Simulation summary

Q: What does r2SCAN+rVV10 give for Nb7Te12 (C2/m) (remark: metallic, and in good metals electrons carry most of the heat)?
A: The K/μ is 1.71, the vl is 3.43 km s⁻¹, the transverse wave speed cT is 1.97 km s⁻¹, the average acoustic velocity is 2.18 km s⁻¹, the Debye temperature is 219 K and the amorphous limit of the lattice thermal conductivity is 0.46 W/m·K.

Q: What does r2SCAN+U give for Ni₇(TeO₃)₆Cl₂ (R3̄)?
A: The K/μ is 2.45, the vl is 4.03 km s⁻¹, the transverse wave speed cT is 2.07 km s⁻¹, the average acoustic velocity is 2.32 km s⁻¹, the Debye temperature is 281 K and the amorphous limit of the lattice thermal conductivity is 0.75 W/m·K.

Task: estimate the r2SCAN+rVV10 result for C₁₂H₈F₁₂I₂N₂ (P1̄).
Answer: K/μ 2.91, vl 2.68 km s⁻¹, transverse wave speed cT 1.30 km s⁻¹, average acoustic velocity 1.46 km s⁻¹, Debye temperature 189 K and amorphous limit of the lattice thermal conductivity 0.55 W/m·K

Task: estimate the r2SCAN result for Zn₄B₂S₆O₂₅ (P3̄).
Answer: K/μ 1.75, vl 5.80 km s⁻¹, transverse wave speed cT 3.31 km s⁻¹, average acoustic velocity 3.67 km s⁻¹, Debye temperature 488 K and amorphous limit of the lattice thermal conductivity 1.4 W/m·K

Q: What does r2SCAN give for CaZrO₃ (Pbam)?
A: The K/μ is 1.81, the vl is 7.88 km s⁻¹, the transverse wave speed cT is 4.45 km s⁻¹, the average acoustic velocity is 4.95 km s⁻¹, the Debye temperature is 625 K and the amorphous limit of the lattice thermal conductivity is 1.7 W/m·K.

Q: What does r2SCAN give for Ba₂PrSbO₆ (Fm3̄m)?
A: The K/μ is 2.09, the vl is 5.82 km s⁻¹, the transverse wave speed cT is 3.15 km s⁻¹, the average acoustic velocity is 3.52 km s⁻¹, the Debye temperature is 414 K and the amorphous limit of the lattice thermal conductivity is 1.1 W/m·K.

Task: estimate the r2SCAN result for Y₄ScRu₅ (P4/mmm) (remark: metallic, and in good metals electrons carry most of the heat).
Answer: K/μ 2.49, vl 4.87 km s⁻¹, transverse wave speed cT 2.49 km s⁻¹, average acoustic velocity 2.79 km s⁻¹, Debye temperature 312 K and amorphous limit of the lattice thermal conductivity 0.77 W/m·K

Task: estimate the r2SCAN result for RhGa₂Sn (Cmcm) (remark: metallic, and in good metals electrons carry most of the heat).
Answer: K/μ 2.74, vl 4.43 km s⁻¹, transverse wave speed cT 2.19 km s⁻¹, average acoustic velocity 2.46 km s⁻¹, Debye temperature 282 K and amorphous limit of the lattice thermal conductivity 0.73 W/m·K

Q: What does r2SCAN give for InGeO₃ (C2/c)?
A: The K/μ is 2.69, the vl is 5.09 km s⁻¹, the transverse wave speed cT is 2.54 km s⁻¹, the average acoustic velocity is 2.85 km s⁻¹, the Debye temperature is 354 K and the amorphous limit of the lattice thermal conductivity is 0.98 W/m·K.

Q: What does r2SCAN give for Cu3Se2F2 (P21/c)?
A: The K/μ is 3.01, the vl is 3.47 km s⁻¹, the transverse wave speed cT is 1.67 km s⁻¹, the average acoustic velocity is 1.87 km s⁻¹, the Debye temperature is 217 K and the amorphous limit of the lattice thermal conductivity is 0.57 W/m·K.

Q: What does r2SCAN give for Pt6AgIn8 (R-3) (remark: metallic, and in good metals electrons carry most of the heat)?
A: The K/μ is 3.00, the vl is 3.84 km s⁻¹, the transverse wave speed cT is 1.85 km s⁻¹, the average acoustic velocity is 2.08 km s⁻¹, the Debye temperature is 228 K and the amorphous limit of the lattice thermal conductivity is 0.57 W/m·K.

Q: What does r2SCAN+U give for BiCr₂IrO₈ (Cmmm)?
A: The K/μ is 2.07, the vl is 6.60 km s⁻¹, the transverse wave speed cT is 3.57 km s⁻¹, the average acoustic velocity is 3.99 km s⁻¹, the Debye temperature is 534 K and the amorphous limit of the lattice thermal conductivity is 1.5 W/m·K.